formula	space group	functional	remark	result
CrTlP2O7	P21/c	r2SCAN+U shifted to the HSE06 gap	-	refractive index in the long-wavelength limit 1.78; electronic dielectric constant 3.17; optical constant n at 589 nm 1.81; double refraction at long wavelengths 0.016; Δn at 589 nm 0.018; Abbe number 44
SnMg2SiP4	I-4	r2SCAN shifted to the HSE06 gap	-	refractive index in the long-wavelength limit 2.81; electronic dielectric constant 7.90; optical constant n at 589 nm 3.12; double refraction at long wavelengths 0.042; Δn at 589 nm 0.077; direct-transition absorption onset at α = 1 × 10⁴ cm⁻¹ 2.82 eV
TiSi (titanium silicide)	P4/mmm	DFT-PBEsol	without LO-TO splitting	top zone-centre optical mode 364 cm⁻¹
Cu3BiTe4 (copper bismuth telluride)	C2/m	PET-OMAD-S (machine-learned potential)	-	lowest optical phonon frequency at Γ (imaginary shown as negative) -26.31 cm⁻¹